According to the study of a defect (r2SCAN, against HSE06's band edges, with one trapped carrier's self-interaction removed), Ca on Ga's site in Sc3Ga5O12 (Ia-3d) has a defect's formation energy in mid-gap, under the growth that favours it of 1.37 eV. According to the study of a defect (r2SCAN, against HSE06's band edges, with one trapped carrier's self-interaction removed), K on the Sr site in strontium yttrium oxide (SrY2O4) (Pnma, #62) has a defect's formation energy in mid-gap, under the growth that favours it of -0.37 eV. According to the study of a defect (r2SCAN+rVV10, against HSE06's band edges), a N interstitial in InGeSe3 (P-31m, #162) has a defect's formation energy in mid-gap, under the growth that favours it of 3.56 eV and an interstitial's formation energy in mid-gap, from its element of 2.53 eV.